Calculated properties

GaInAg2Se4 in I-4, #82, mobile holes (h⁺); HSE06 with spin–orbit coupling; thermoelectric power at 600 K and a carrier density of 1e+18 cm⁻³ 595 μV K⁻¹; thermoelectric power at 600 K and a carrier density of 1e+19 cm⁻³ 399 μV K⁻¹; thermoelectric power at 600 K and a carrier density of 1e+20 cm⁻³ 223 μV K⁻¹; thermoelectric power at 600 K and a carrier density of 1e+21 cm⁻³ 97 μV K⁻¹
ordered In0.5Al0.5S in C2/c, #15, mobile holes (h⁺); r2SCAN with spin–orbit coupling (remark: The undoped crystal's own electrons and holes change the coefficient by 10 μV/K or more up to 10¹⁸ per cm³ at 600 K and up to 10¹⁹ at 900 K, and the second set's often at heavier doping and lower temperature too. Those values hang on the gap, and on giving electrons and holes the same relaxation time. r2SCAN usually makes a gap too narrow. HSE06 gives these bands a gap of 0.92 eV); thermoelectric power at 600 K and a carrier density of 1e+18 cm⁻³ 652 μV K⁻¹; thermoelectric power at 600 K and a carrier density of 1e+19 cm⁻³ 470 μV K⁻¹; thermoelectric power at 600 K and a carrier density of 1e+20 cm⁻³ 274 μV K⁻¹; thermoelectric power at 600 K and a carrier density of 1e+21 cm⁻³ 96 μV K⁻¹
MgPTe3 in C2/m, #12, mobile holes (h⁺); r2SCAN with spin–orbit coupling (remark: The undoped crystal's own electrons and holes change the coefficient by 10 μV/K or more up to 10¹⁸ per cm³ at 900 K, and the second set's often at heavier doping and lower temperature too. Those values hang on the gap, and on giving electrons and holes the same relaxation time. r2SCAN usually makes a gap too narrow. HSE06 gives these bands a gap of 1.44 eV); thermoelectric power at 600 K and a carrier density of 1e+18 cm⁻³ 651 μV K⁻¹; thermoelectric power at 600 K and a carrier density of 1e+19 cm⁻³ 453 μV K⁻¹; thermoelectric power at 600 K and a carrier density of 1e+20 cm⁻³ 260 μV K⁻¹; thermoelectric power at 600 K and a carrier density of 1e+21 cm⁻³ 93 μV K⁻¹
TiSrSiO5 in C2/c, #15, conduction-band electrons; r2SCAN with spin–orbit coupling; thermoelectric power at 600 K and a carrier density of 1e+18 cm⁻³ -792 μV K⁻¹; thermoelectric power at 600 K and a carrier density of 1e+19 cm⁻³ -594 μV K⁻¹; thermoelectric power at 600 K and a carrier density of 1e+20 cm⁻³ -396 μV K⁻¹; thermoelectric power at 600 K and a carrier density of 1e+21 cm⁻³ -201 μV K⁻¹
TiSr3O5 in I4/mcm, #140, conduction-band electrons; r2SCAN with spin–orbit coupling; thermoelectric power at 600 K and a carrier density of 1e+18 cm⁻³ -700 μV K⁻¹; thermoelectric power at 600 K and a carrier density of 1e+19 cm⁻³ -502 μV K⁻¹; thermoelectric power at 600 K and a carrier density of 1e+20 cm⁻³ -307 μV K⁻¹; thermoelectric power at 600 K and a carrier density of 1e+21 cm⁻³ -134 μV K⁻¹
marcasite-type FeSe2, conduction-band electrons; r2SCAN with spin–orbit coupling (remark: The undoped crystal's own electrons and holes change the coefficient by 10 μV/K or more up to 10¹⁸ per cm³ at 600 K and up to 10¹⁹ at 900 K, and the second set's often at heavier doping and lower temperature too. Those values hang on the gap, and on giving electrons and holes the same relaxation time. r2SCAN usually makes a gap too narrow); thermoelectric power at 600 K and a carrier density of 1e+18 cm⁻³ -729 μV K⁻¹; thermoelectric power at 600 K and a carrier density of 1e+19 cm⁻³ -578 μV K⁻¹; thermoelectric power at 600 K and a carrier density of 1e+20 cm⁻³ -383 μV K⁻¹; thermoelectric power at 600 K and a carrier density of 1e+21 cm⁻³ -209 μV K⁻¹